Calculated properties

GGA-PBE run on Al2PN (P-4m2) finished: ΔEf = -0.73 eV atom⁻¹
r2SCAN+rVV10 run on Cs-Ca-Mg-Bi compound Cs3Ca2MgBi3 (Cmme) finished: ΔEf = -0.83 eV atom⁻¹
GGA-PBE run on lead indium niobate (Amm2) (remark: doubtful: it includes the strain energy of another functional's geometry) finished: ΔEf = -1.74 eV atom⁻¹
GGA-PBE run on Ta-Mo-Os-Ga compound TaMoOs4Ga2 (P4/mmm) finished: ΔEf = -0.08 eV atom⁻¹
r²SCAN run on NdBiO4 (C2/c) finished: ΔEf = -2.13 eV atom⁻¹
r²SCAN run on barium chromium niobium oxide Ba2CrNbO6 (Fm-3m) finished: ΔEf = -3.06 eV atom⁻¹
r²SCAN run on Pd-Bi compound PdBi (R3) finished: ΔEf = -0.20 eV atom⁻¹
r2SCAN+D4 run on BiSbCl6 (P21) finished: ΔEf = -1.14 eV atom⁻¹
r2SCAN+rVV10 run on Sr4SbAsO (I4mm) finished: ΔEf = -1.86 eV atom⁻¹
r2SCANh run on LiCaP (P63/mmc) finished: ΔEf = -1.19 eV atom⁻¹
r²SCAN run on hafnium germanide Hf3Ge2 (P4/mbm) finished: ΔEf = -0.77 eV atom⁻¹
HSE run on CsHgBO3 (P213) finished: ΔEf = -1.58 eV atom⁻¹
GGA-PBEsol run on rock-salt MgSe (Fm-3m) finished: ΔEf = -1.27 eV atom⁻¹; vs measured: formation enthalpy = -272 kJ/mol (NaCl type (B1), 298 K)
GGA-PBE run on Ce-Sn compound Ce3Sn (Pm-3m) finished: ΔEf = -0.41 eV atom⁻¹
r2SCAN+rVV10 run on LuWSe2Br3 (P-3) finished: ΔEf = -1.43 eV atom⁻¹
r2SCAN+U run on lithium uranium niobium oxide LiUNbO6 (P21/c) finished: ΔEf = -3.02 eV atom⁻¹